## NiCu5Zn2 (space group P4/mmm, tetragonal)
r2SCAN results
cell volume: 93.76 Å³
number of atoms in the cell: 8
volume per atom: 11.72 Å³

## Ba2PbWO6 (space group I4/m, tetragonal)
MACE-MPA-0 (machine-learned potential) results
cell volume (Z = 2): 339.6 Å³

## LaCeAl2Sn2 (space group P-6m2)
PBEsol results
cell volume: 301.0 Å³
number of formula units Z: 2

## RbBrF2 (space group R-3m, rhombohedral)
r2SCAN-L results
cell volume (hexagonal axes): 320.4 Å³
number of formula units Z: 3

## BiInCl6 (space group R-3, rhombohedral)
r2SCAN results
cell volume (hexagonal axes): 648.0 Å³
number of atoms in the cell: 24

## Ge3Sn (space group P-4m2, tetragonal)
rSCAN results
cell volume: 103.7 Å³
number of formula units Z: 1

## In7Si (space group Fm-3m, cubic)
r2SCAN results
cell volume: 795.2 Å³
number of atoms in the cell: 32

## B2NP (space group R3m, rhombohedral)
r2SCAN results
cell volume (hexagonal axes): 105.6 Å³
number of atoms in the cell: 12
volume per atom: 8.798 Å³

## KSn2Cl5 (space group I4/mcm)
r2SCAN+rVV10 results
cell volume: 860.5 Å³
number of formula units Z: 4

## MgLa2Ge2 (space group P4/mbm)
PBEsol results
cell volume (Z = 2): 251.9 Å³
volume per atom: 25.19 Å³

## rock-salt zirconium nitride (space group Fm-3m, cubic)
r2SCAN-L results
cell volume: 96.80 Å³
number of atoms in the cell: 8

## Mn5B6 (space group Cmmm, orthorhombic)
r2SCAN results
cell volume: 180.8 Å³
number of formula units Z: 2

## Hf2GeSiO8 (space group Cmmm, orthorhombic)
PBEsol results
cell volume (24 atoms): 252.0 Å³

## LiO (space group C2/m)
GAM results
cell volume (8 atoms): 74.74 Å³

## Sr2AlGa3S4Se4 (space group Pm, monoclinic)
r2SCAN results
cell volume: 357.6 Å³
number of formula units Z: 1

## BaMgS2O8 (space group R-3)
r2SCAN results
cell volume (hexagonal axes): 453.9 Å³
number of formula units Z: 3
volume per atom: 12.61 Å³

## Mg2Zn2S3Se (space group Pm, monoclinic)
AM05 results
cell volume: 175.0 Å³
number of atoms in the cell: 8

## WMoS6 (space group P4/mmm, tetragonal)
PET-OMAD-S (machine-learned potential) results
cell volume: 199.4 Å³
number of formula units Z: 1
volume per atom: 24.93 Å³

## BeFeCl5 (space group C2/c, monoclinic)
r2SCAN+U results
cell volume (Z = 4): 639.5 Å³

## LiCo(SCN)4 (space group P2/m)
r2SCAN+rVV10 results
cell volume (14 atoms): 215.7 Å³
volume per atom: 15.41 Å³

## Cs2Pt(IO3)6 (space group R-3)
r2SCAN results
cell volume (hexagonal axes): 1385 Å³
number of atoms in the cell: 81

## Pt2NiGe (space group Fmmm, orthorhombic)
LDA results
cell volume: 430.2 Å³
number of atoms in the cell: 32

## Ca3Sb2P (space group P6_3, hexagonal)
PBEsol results
cell volume: 346.4 Å³
number of formula units Z: 2

## Ag2Zn2AlGaTe6 (space group P1, triclinic)
PBEsol results
cell volume: 350.9 Å³
number of formula units Z: 1

## calcium hexaboride (space group Pm-3m, cubic)
PET-OMAD-S (machine-learned potential) results
cell volume: 70.35 Å³
number of atoms in the cell: 7

## Ba2STe (space group P4/mmm, tetragonal)
HSE06 results
cell volume: 154.4 Å³
number of formula units Z: 1

## Cr3Fe3Ir2N2 (space group Fmmm, orthorhombic)
r2SCAN results
remark: doubtful: the run may have ended in a false, metastable or unconverged electronic or spin state
cell volume: 472.3 Å³
number of atoms in the cell: 40

## Mn5Fe4Sb2Se5 (space group I4/mmm, tetragonal)
r2SCAN results
cell volume (32 atoms): 609.0 Å³

## tungsten mononitride (space group I4_1md, tetragonal)
PBEsol results
cell volume (8 atoms): 80.34 Å³
volume per atom: 10.04 Å³

## Hf2ZrPd4As4 (space group I-42m, tetragonal)
MACE-MPA-0+D3(BJ) (machine-learned potential) results
cell volume (Z = 2): 394.8 Å³

## κ-Fe3AlC (space group Pm-3m)
PBE results
cell volume: 52.65 Å³
number of formula units Z: 1
volume per atom: 10.53 Å³

## TaGe (space group P6_3/mmc, hexagonal)
revPBE results
cell volume (4 atoms): 90.39 Å³